film of ScSi(111) on ThP(100) by r²SCAN+rVV10 -> ideal work of separation 1.71 J/m^2, closest atomic contact across the interface 2.65 Å, contact potential difference Φ(ScSi) − Φ(ThP) 1.26 eV
cesium hexafluorocobaltate(IV) (space group #225), (110) facet, terminated by 2 F, with Cs$_2$CoF$_2$ beneath by r²SCAN+U -> magnetization integrated within the sphere around each topmost Co atom 0.91 Bohr magnetons
TiCuAgZn (space group #216) by r²SCAN -> Ti 3d electron count per atom (filled states) 3.2, Ti 3d-band center vs. E$_F$ (occupied states) -1.65 eV, Cu 3d electron count per atom (filled states) 9.7, Cu 3d-band center vs. E$_F$ (occupied states) -3.20 eV, Ag 4d electron count per atom (filled states) 9.7, Ag 4d-band center vs. E$_F$ (occupied states) -5.68 eV
hexagonal yttrium disilicide by r²SCAN -> thermal pressure coefficient along the a axis at 300 K 6.0 MPa/K, b-axis thermal pressure coefficient at 300 K 6.0 MPa/K, temperature derivative of thermal pressure in the c direction at 300 K 5.5 MPa/K
stannite-type CFTSe by r²SCAN -> Sn 5p electron count per atom (filled states) 2.0, Se 4p electron count per atom (filled states) 4.7, band center ε_4p − E$_{VBM}$ of occupied Se states -3.78 eV
Sc$_5$Sb$_4$O (space group #71) by GGA-PBEsol (remark: doubtful: it relaxed to a cell whose proportions differ from the given one's by over 8%) -> DOS within ~0.2 eV of E$_F$ 0.504 states/eV per atom
Tl$_2$BeCl$_4$ (space group #62) by HSE -> calculated band gap 5.0 eV
HoCrB$_4$ (space group #55), (100) facet, terminated by B (out of HoCrB$_2$), with B, HoCrB (out of HoCrB$_2$) and B beneath by r²SCAN -> specific surface energy 3.2 J/m^2
CsB3O5 (space group P212121) by r²SCAN shifted to the HSE06 gap -> direct-transition absorption onset at α = 1 × 10⁴ cm⁻¹ 7.82 eV, calculated optical absorption onset relative to E$_g$ 0.60 eV, direct-transition absorption onset at α = 10 × 10⁴ cm⁻¹ 8.48 eV, absorption coefficient at 589 nm from direct transitions 0.00 per μm, maximum theoretical PV efficiency for a 0.5-micrometer-thick absorber (direct absorption only) 0.0 %
orthorhombic bismuth trifluoride, (100) facet, film thickness 13.0 Å by HSE -> mean nearest-neighbour distance 2.158 Å, geometric slab thickness excluding atomic radii 12.32 Å, minimum interatomic distance 2.042 Å
Co$_4$CuIn (space group #216) by LDA -> magnetic moment 0.7 μ_B/atom
CaBi2SnO6 (space group R3) by r²SCAN shifted to the HSE06 gap+SOC -> zero-frequency electronic refractive index 2.25, ε$_∞$ 5.08, 589 nm refractive index 2.36, long-wavelength birefringence 0.056, birefringence at a wavelength of 589 nm 0.075, Abbe no. 15
Ba$_2$PdS$_3$ (space group #71) by r²SCAN+rVV10 -> interband part of Im ε(ω) at a photon energy of 0.5 eV 0.72, interband part of Im ε(ω) at a photon energy of 0.75 eV 2.9, interband part of Im ε(ω) at a photon energy of 1 eV 4.7, interband part of Im ε(ω) at a photon energy of 1.25 eV 5.9, interband part of Im ε(ω) at a photon energy of 1.5 eV 2.7, interband part of Im ε(ω) at a photon energy of 2 eV 1.7
Sr$_2$ZnSbAs (space group #11) by r²SCAN+rVV10 -> energy above hull (E$_{hull}$) 41 meV atom⁻¹, cohesive energy 3.33 eV/atom, calculated density 4.74 g/cc, formation energy E$_f$ calculated with spin–orbit coupling (SOC) -1.047 eV/atom
Ca$_2$MgO$_3$ (space group #164), lithium on the magnesium site by r²SCAN with HSE06 band edges (remark: further charges may be stable) -> zero-phonon line energy E$_{ZPL}$ for capture of an electron by the defect with charge 0 4.68 eV, reorganisation energy λ for electron capture by a centre of charge 0 1.03 eV, avg. phonon energy (e⁻ capture at q = 0) 57 meV, lower bound on the Huang–Rhys factor S for electron capture in charge state 0 18.1, classical electron capture barrier ΔE$_b$ (initial charge 0) 3.23 eV, emission maximum assuming radiative electron capture by a center of charge 0 3.65 eV
K$_2$NiAs$_2$ (space group #63), electrons by r²SCAN+SOC (remark: The undoped crystal's own electrons and holes change the coefficient by 10 μV/K or more up to 10¹⁸ per cm³ at 300 K, up to 10¹⁹ at 600 K and up to 10²⁰ at 900 K, and the second set's often at heavier doping and lower temperature too. Those values hang on the gap, and on giving electrons and holes the same relaxation time. r2SCAN usually makes a gap too narrow. HSE06 gives these bands a gap of 1.41 eV) -> thermopower at 300 K for a doping level of 1e+18 cm⁻³ -506 μV K⁻¹, thermopower at 300 K for a doping level of 1e+19 cm⁻³ -319 μV K⁻¹, thermopower at 300 K for a doping level of 1e+20 cm⁻³ -139 μV K⁻¹, thermopower at 300 K for a doping level of 1e+21 cm⁻³ -65 μV K⁻¹